{"compound": "Bi2O3", "space_group": "#227", "method": "r2SCAN", "cell volume V [Å³]": 1450, "number of formula units Z": 16, "volume per atom [Å³]": 18.12}
{"compound": "Al3GaSb4", "space_group": "#25", "method": "LDA", "unit-cell volume [Å³]": 217.2, "number of formula units Z": 1, "volume per atom [Å³]": 27.15}
{"compound": "GeHf3N", "space_group": "#63", "method": "r2SCAN", "volume of the unit cell (Z = 4) [Å³]": 321.6}
{"compound": "anti-rutile NTi2", "method": "r2SCAN", "volume of the unit cell [Å³]": 73.62, "number of formula units Z": 2}
{"compound": "LuO6Sc3", "space_group": "#146", "method": "r2SCAN", "volume of the unit cell (hexagonal axes, 30 atoms) [Å³]": 363.6}
{"compound": "MoOsRe2", "space_group": "#25", "method": "r2SCAN", "unit cell volume (Z = 1) [Å³]": 59.00, "volume per atom [Å³]": 14.75}
{"compound": "zinc-blende GaN", "space_group": "F-43m", "method": "PBE", "volume of the conventional unit cell (Z = 4) [Å³]": 94.11}
{"compound": "CdCs2I6Sn", "space_group": "#225", "method": "r2SCAN", "conventional cell volume (Z = 4) [Å³]": 1818}
{"compound": "LaO12Ti7", "space_group": "#1", "method": "r²SCAN+U", "volume of the conventional unit cell (20 atoms) [Å³]": 220.2}
{"compound": "Rb2Hg3PbBi4", "space_group": "P4mm", "method": "r²SCAN+rVV10", "volume of the conventional unit cell (10 atoms) [Å³]": 338.6}
{"compound": "AgNiSe3", "space_group": "#12", "method": "r2SCAN", "unit cell volume [Å³]": 400.6, "number of formula units Z": 4, "volume per atom [Å³]": 20.03}
{"compound": "Ge3Y2Zn", "space_group": "#187", "method": "PET-OMAD-S (machine-learned potential)", "volume of the unit cell (6 atoms) [Å³]": 120.6}
{"compound": "Hf2O8TiZr", "space_group": "#35", "method": "SevenNet-0 (machine-learned potential)", "cell volume [Å³]": 296.5, "number of formula units Z": 2}
{"compound": "Li2SSb2Se3", "space_group": "#1", "method": "PET-OMat-S (machine-learned potential)", "cell volume V [Å³]": 192.5, "number of atoms in the cell": 8}
{"compound": "B2Ba2CaO6", "space_group": "#12", "method": "r2SCAN", "volume of the conventional unit cell (22 atoms) [Å³]": 305.6, "volume per atom [Å³]": 13.89}
{"compound": "GaSb", "space_group": "#166", "method": "PBEsol", "unit cell volume (hexagonal axes, Z = 6) [Å³]": 345.8}